NbIrSi2 [Pmc21]
functional: optPBE-vdW
volume of the unit cell: 119.7 Å³
number of atoms in the cell: 8

Ga2Se5 [I4/m]
functional: DFT (r2SCAN)
unit cell volume (Z = 2): 353.9 Å³
volume per atom: 25.28 Å³

MgZrRuRh [F-43m]
functional: DFT (r2SCAN)
cell volume (16 atoms): 256.8 Å³
volume per atom: 16.05 Å³

NaAs [Immm]
functional: DFT (r2SCAN)
unit cell volume: 182.1 Å³
number of atoms in the cell: 8

Cs2AgSbBr6 [P-3m1]
functional: r2SCAN+rVV10
volume of the conventional unit cell (Z = 1): 341.9 Å³

Nb5MoSi2 [P-4m2]
functional: PET-MAD-S 1.6 (machine-learned potential)
conventional cell volume: 130.1 Å³
number of atoms in the cell: 8

CsCl-type TlBr [Pm-3m]
functional: DFT (LDA)
cell volume: 56.58 Å³
number of atoms in the cell: 2

Ca2Pt3GaSi4 [P-4m2]
functional: DFT (r2SCAN)
cell volume V (Z = 1): 175.1 Å³
volume per atom: 17.51 Å³

BiBa2NbO6 [P4/mmm]
functional: MACE-MPA-0 (machine-learned potential)
conventional cell volume: 163.8 Å³
number of atoms in the cell: 10

Ba5As2O2 [Ima2]
functional: r2SCAN+rVV10
unit-cell volume (36 atoms): 1143 Å³

C8H11N7O5 [P-1]
functional: r2SCAN+rVV10
cell volume: 563.6 Å³
number of atoms in the cell: 62
volume per atom: 9.090 Å³

RuS2 [Pnnm]
functional: DFT (r2SCAN)
conventional cell volume (Z = 2): 92.15 Å³
volume per atom: 15.36 Å³

CoNi5Si3 [Amm2]
functional: DFT (r2SCAN)
volume of the conventional unit cell: 191.2 Å³
number of atoms in the cell: 18

Nowotny phase Mo5Si3C
functional: DFT (r2SCAN)
volume of the conventional unit cell: 238.7 Å³
number of formula units Z: 2

PtHgIn [R3m]
functional: PET-MAD-S 1.6 (machine-learned potential)
remark: doubtful
cell volume V (hexagonal axes): 200.4 Å³
number of formula units Z: 3
volume per atom: 22.27 Å³

Zr5Se3S [Cm]
functional: MACE-MPA-0 (machine-learned potential)
unit-cell volume: 395.2 Å³
number of atoms in the cell: 18